Computed values

compound & symmetry & functional & remark & result \\
\hline
ScTi$_5$N$_4$ & C2/m, #12 & r2SCAN meta-GGA & - & E$_{hull}$ 67 meV/atom; cohesive energy per atom 6.30 eV per atom; DOS at E$_F$ 0.40 per eV per atom; band value of the electronic specific heat coefficient 9.4 mJ/(mol K²); calculated density 4.85 g/cm^3 \\
A15 Mo$_3$Al & - & r2SCAN meta-GGA & - & C$_V$ at 50 K 12.0 J/(mol K); C$_V$ at 100 K 45.6 J/(mol K); C$_V$ at 200 K 78.8 J/(mol K); C$_V$ at 298 K 89.2 J/(mol K); C$_V$ at 600 K 96.8 J/(mol K); C$_V$ at 1000 K 98.8 J/(mol K) \\
Na$_4$FePtO$_6$ & C2, #5 & r2SCAN+U & - & S$_{vib}$(50 K) 10 J/(mol K); S$_{vib}$(100 K) 50 J/(mol K); S$_{vib}$(200 K) 152 J/(mol K); S$_{vib}$(298 K) 241 J/(mol K); S$_{vib}$(600 K) 428 J/(mol K); S$_{vib}$(1000 K) 576 J/(mol K) \\
a-Sn$_{21.1}$In$_{9.7}$Ga$_5$O$_{64.2}$ & - & r2SCAN+rVV10 & a learned potential made the glass & phonon entropy at room temperature 2.43 k_B per atom; zero-point vibrational energy 67.2 meV/atom \\
Ca$_2$Mg$_3$Ir & P6$_3$/mmc, #194 & r2SCAN meta-GGA & - & E$_{hull}$ 70 meV/atom; cohesive energy per atom 2.97 eV per atom; DOS at E$_F$ 0.72 per eV per atom; band value of the electronic specific heat coefficient 10.20 mJ/(mol K²); calculated density 4.11 g/cm^3; formation enthalpy with spin-orbit coupling -0.219 eV per atom \\
SrCu$_5$Ga$_2$ & Immm, #71 & r2SCAN meta-GGA & - & E$_{hull}$ 128 meV/atom; cohesive energy per atom 3.47 eV per atom; DOS at E$_F$ 0.39 per eV per atom; band value of the electronic specific heat coefficient 7.36 mJ/(mol K²); calculated density 6.97 g/cm^3 \\
Sc4PCl6 & Pbam & r2SCAN+rVV10 & - & E$_{hull}$ 0.0 meV/atom; cohesive energy per atom 4.82 eV per atom; DOS at E$_F$ 0.24 per eV per atom; band value of the electronic specific heat coefficient 6.1 mJ/(mol K²); calculated density 2.61 g/cm^3 \\
MnCo$_5$P & P4/mmm, #123 & PBEsol+DMFT & - & Sommerfeld coefficient γ 50.323 mJ/(mol K²) \\